At the r2SCAN shifted to the HSE06 gap level, Ga2O8Sr3Zr (space group P-3m1) shows a refractive index at 589 nm (across c) of 1.87 and a refractive index at 589 nm (along c) of 1.94.
At the r²SCAN level, AgCSc3 (space group R-3c) shows a plasma frequency of 2.14 eV, a rms Fermi velocity of 1.90 ×10⁵ m/s, a resistivity times mean free path of 23.4 ×10⁻¹⁶ Ω m², a lowest plasma frequency of 1.89 eV, a highest plasma frequency of 2.57 eV and a resistivity times mean free path along best axis of 16.7 ×10⁻¹⁶ Ω m².
At the r2SCAN+rVV10 level, Cl6NpRb (space group P-31c) shows an energy above hull of 26 meV/atom, a cohesive energy of 3.71 eV/atom, a density of 3.46 g/cm³ and a formation energy with spin-orbit coupling of -1.992 eV/atom.
According to r²SCAN, GaO8V3 (space group Cm) (-3.6% axial strain along [010] at fixed cross-section) has a lowest optical phonon at the zone centre (negative if imaginary) of 125.8 cm⁻¹.
At the r²SCAN level, Co2GeTa (space group I4/mmm) shows an energy of formation of -0.2 eV/atom.
At the HSE level, Mg on La's site in La2Zn2O5 (space group Pnma) shows a transition level above valence band (0/-1) of 0.02 eV and a transition level below conduction band (0/-1) of 3.38 eV.
According to r²SCAN, a (100) slab of ErPt2Si (space group Pnma) has a work function of 3.0 eV.
At the r²SCAN level, Co2CrNi6 (space group Fmmm) shows a plasma frequency of 4.60 eV, a rms Fermi velocity of 3.35 ×10⁵ m/s, a resistivity times mean free path of 9.42 ×10⁻¹⁶ Ω m², a lowest plasma frequency of 4.24 eV, a highest plasma frequency of 4.94 eV and a resistivity times mean free path along best axis of 8.05 ×10⁻¹⁶ Ω m².
According to r2SCAN + SOC, n-type carriers in BaGa2Se4 (space group Cccm) has a highest power factor over relaxation time (with a coefficient of at least 100 microvolt per K, 300 K) of 2.5 ×10¹⁰ W/(m K² s) and a highest power factor over relaxation time (with a coefficient of at least 100 microvolt per K, 600 K) of 6.8 ×10¹⁰ W/(m K² s).
At the HSEsol level, a (010) slab of PtSbSe (space group Pmn2_1) (5.2 Å thin film) (remark: doubtful) shows a work function of 4.2 eV.
At the r2SCAN+rVV10 level, Al2O5SnZn (space group C2/m) shows an energy of formation of -2.5 eV/atom.
At the r²SCAN level, Ca3ZnON2 (space group P4/mmm) shows a mean phonon frequency (Ca) of 223 cm-1, a mean phonon frequency (Zn) of 186 cm-1, a mean phonon frequency (O) of 325 cm-1 and a mean phonon frequency (N) of 433 cm-1.
At the r²SCAN level, Ca2Ir7Al12 (space group P-6) (remark: metallic, and in good metals electrons carry most of the heat) shows a bulk over shear modulus of 2.93, a longitudinal sound speed of 4.94 km/s, a transverse sound speed of 2.39 km/s, a mean sound speed of 2.69 km/s, a Debye temperature of 316 K and a minimum lattice thermal conductivity of 0.84 W/(m K).
At the r²SCAN level, I substituting for Br in Ba3InSe4Br (space group Fmmm) (1 in 4) shows a lattice constant a of 12.45 Å, a lattice constant b of 12.45 Å, a lattice constant c of 15.03 Å, a mean distance from the doped site to its 4 nearest neighbours of 3.426 Å and a change in volume per atom of 1.053 %.
According to r2SCAN+rVV10 with HSE06 band edges, substitutional nitrogen on the sulfur site (N_S) in hafnium trisulfide (HfS3) (space group P2_1/m) (atomic position 2e: 0.62, 0.25, 0.83) has a unpaired electrons (charge +1) of 0.00, a unpaired electrons (charge 0) of 1 and a unpaired electrons (charge -1) of 0.00.
At the DFT-LDA level, LuCo2BGe (space group I4mm) shows an energy of formation of -0.6 eV/atom.